r2SCAN+rVV10 with HSE06 band edges predicts that As_Se in ScSiSe3 (R-3) has a unpaired electrons (charge +1) of 0.00, a unpaired electrons (charge 0) of 1 and a unpaired electrons (charge -1) of 0.00.

r2SCAN+rVV10 gives Cs4Au2HI (Cmcm) a field gradient Vzz (H) of -0.037 ×10²¹ V/m², a quadrupole coupling size (H) of 0.0025 MHz, a highest NQR line (H) of 0.0019 MHz, a field gradient Vzz (I) of 2.77 ×10²¹ V/m² and a field gradient's asymmetry (I) of 0.79.

MS-B86bl gives PdNi4Cu4(100) (I4/mmm) (7.6 Å film) (remark: doubtful: it includes the strain energy of another functional's geometry) a surface energy of 1.81 J/m².

PBEsol gives In3GaP2Sb2 (C2/m) (on the lattice of In3GaAs2Sb2) a lowest optical phonon at the zone centre (negative if imaginary) of -44.47 cm⁻¹.